{"compound": "Ti2Co", "space_group": "I4/mcm", "system": "on the lattice of Zr2Co", "method": "r²SCAN", "lowest optical-branch frequency at the BZ center (negative for an imaginary mode) [cm-1]": -53.44}
{"compound": "NaAlTe2", "space_group": "C2", "method": "GGA-PBEsol", "lowest optical-branch frequency at the BZ center (negative for an imaginary mode) [cm-1]": 36.84, "⟨ε_∞⟩": 3.559, "n_∞ (orientational average)": 1.887}
{"compound": "In5P2AsBi2", "space_group": "R3m", "method": "MACE-MPA-0 (machine-learned potential)", "lowest optical-branch frequency at the BZ center (negative for an imaginary mode) [cm-1]": 19.85}
{"compound": "Ga4AlN2As3", "space_group": "R3m", "method": "PET-OMat-S (machine-learned potential)", "lowest optical-branch frequency at the BZ center (negative for an imaginary mode) [cm-1]": 43.54}
{"compound": "coesite (SiO2)", "space_group": "C2/c", "system": "+0.5% biaxial strain in the (010) plane", "method": "r²SCAN", "lowest optical-branch frequency at the BZ center (negative for an imaginary mode) [cm-1]": 76.90, "⟨ε_∞⟩": 2.533, "n_∞ (orientational average)": 1.591, "lab value": "unstrained SiO2 (amorphous): electronic permittivity = 2.25; unstrained SiO2 (coesite, C2/c): refractive index = 1.595 (at 589 nm, mean index, natural mineral)"}
{"compound": "YScCu6", "space_group": "P4/mmm", "method": "MACE-MPA-0 (machine-learned potential)", "lowest optical-branch frequency at the BZ center (negative for an imaginary mode) [cm-1]": -71.99}
{"compound": "strontium zinc oxide (SrZnO2)", "space_group": "Pnma", "system": "under 8 GPa", "method": "GGA-PBEsol", "lowest optical-branch frequency at the BZ center (negative for an imaginary mode) [cm-1]": 40.21}
{"compound": "BeCdHgS3", "space_group": "Cm", "method": "PET-OMAD-S+D3(BJ) (machine-learned potential)", "lowest optical-branch frequency at the BZ center (negative for an imaginary mode) [cm-1]": 35.39, "directionally averaged lattice thermal conductivity κ_L at 300 K [W m-1 K-1]": 2.824, "isotopically pure lattice thermal conductivity κ_pure at 300 K, averaged over x, y and z [W m-1 K-1]": 2.847}
{"compound": "ScHf2Ir3", "space_group": "P4/mmm", "method": "GGA-PBEsol", "lowest optical-branch frequency at the BZ center (negative for an imaginary mode) [cm-1]": 60.93}
{"compound": "IrPtCu2Al4", "space_group": "P3m1", "method": "GGA-PBEsol", "lowest optical-branch frequency at the BZ center (negative for an imaginary mode) [cm-1]": 74.52}
{"compound": "Ca2AlF8", "space_group": "C2/m", "system": "[100]–[010] shear strain: +1.5%", "method": "SevenNet-0 (machine-learned potential)", "lowest optical-branch frequency at the BZ center (negative for an imaginary mode) [cm-1]": 71.76}
{"compound": "CaHfIrAl", "space_group": "F-43m", "method": "r²SCAN", "lowest optical-branch frequency at the BZ center (negative for an imaginary mode) [cm-1]": 127.5}